Simulation summary

| Compound | Space group | Theory | Result |
|---|---|---|---|
| HoNi9Ge4 | I4/mcm | DFT-PBE | conventional cell volume 733.0 Å³; number of formula units Z 4 |
| Zn5NiTi2 | I4/mmm | MACE-MPA-0 (machine-learned potential) | conventional cell volume 230.1 Å³; number of formula units Z 2 |
| NbRbTeO6 | Ima2 | DFT-r2SCAN | conventional cell volume (Z = 4) 545.8 Å³ |
| Sn2SrBaN4 | I-4 | vdW-DF-cx | conventional cell volume 285.7 Å³; number of atoms in the cell 16 |
| Cd3Te2S | Cc | HSE06+D3 | conventional cell volume (24 atoms) 723.6 Å³ |
| TaSiAs | P4/nmm | optB88-vdW | conventional cell volume (Z = 2) 99.38 Å³ |
| Sc2W5B7 | Cmcm | DFT-r2SCAN | conventional cell volume 605.4 Å³; number of formula units Z 4; volume per atom 10.81 Å³ |
| ZnMgCl4 | C2/m | CHGNet 0.3.0+D3(BJ) (machine-learned potential) | conventional cell volume 260.9 Å³; number of formula units Z 2 |
| Au2Nb3 | I4/mmm | DFT-r2SCAN | conventional cell volume (10 atoms) 176.9 Å³; volume per atom 17.69 Å³ |
| CuP | Cmcm | PET-OMAD-S (machine-learned potential) | conventional cell volume (8 atoms) 116.7 Å³; volume per atom 14.59 Å³ |
| Mn6Te5S | R3 | HISS | conventional cell volume (hexagonal axes, Z = 3) 868.7 Å³; volume per atom 24.13 Å³ |
| MoV5 | C2/m | DFT-PBEsol | conventional cell volume 159.8 Å³; number of formula units Z 2 |
| CuMnLaSi2 | I-4m2 | DFT-r2SCAN | conventional cell volume (Z = 2) 178.6 Å³ |
| Na2Mn(NH2)4 | P21/c | DFT-r2SCAN | conventional cell volume 558.0 Å³; number of formula units Z 4 |
| W3Al | R-3m | PET-OMAD-S (machine-learned potential) | conventional cell volume (hexagonal axes) 557.0 Å³; number of atoms in the cell 36; volume per atom 15.47 Å³ |
| CoVB2 | I-4m2 | DFT-PBEsol | conventional cell volume (16 atoms) 131.7 Å³; volume per atom 8.230 Å³ |
| Pt5ZnGe | P4/mmm | DFT-r2SCAN | conventional cell volume 109.3 Å³; number of formula units Z 1; volume per atom 15.62 Å³ |
| PbZrS3 | Pnma | DFT (LDA) | conventional cell volume (Z = 4) 444.9 Å³ |
| IrNb4 | I4/m | HISS | conventional cell volume 168.8 Å³; number of formula units Z 2 |
| AuNiTaTi | P4mm | r²SCAN-L | conventional cell volume (Z = 1) 62.51 Å³ |
| Ti2LaBaO5N | Pmc2_1 | DFT-HSE06 | conventional cell volume (20 atoms) 247.8 Å³ |
| CaOHBr | P6_3mc | r²SCAN+rVV10 | conventional cell volume (8 atoms) 135.9 Å³ |
| Be2MgAs2 | P-3m1 | DFT-HSE06 | conventional cell volume (Z = 1) 78.83 Å³ |
| Al4NiRh2 | R-3m | DFT-PBEsol | conventional cell volume (hexagonal axes, 21 atoms) 295.8 Å³ |
| TiZr2HfN4 | P4/mmm | DFT-r2SCAN | conventional cell volume 91.28 Å³; number of formula units Z 1 |
| InSbSe2Te | P3m1 | vdW-DF3-opt2 | conventional cell volume 141.0 Å³; number of atoms in the cell 5; volume per atom 28.21 Å³ |
| CsCdCoH6 | P312 | AM05 | conventional cell volume 121.5 Å³; number of atoms in the cell 9 |
| SrMg2F6 | C2/m | SevenNet-0 (machine-learned potential) | conventional cell volume 263.7 Å³; number of atoms in the cell 18 |
| Ba3PbZr2O9 | P-3m1 | MACE-MPA-0 (machine-learned potential) | conventional cell volume 236.2 Å³; number of formula units Z 1 |
| IrFeLaSi2 | I-4m2 | DFT-r2SCAN | conventional cell volume (10 atoms) 172.5 Å³ |
| Ga2ZnMgBa | I-4m2 | DFT-PBEsol | conventional cell volume (10 atoms) 230.0 Å³ |
| LaBaSiGe | Cmc2_1 | DFT-HSE06 | conventional cell volume 473.1 Å³; number of formula units Z 4 |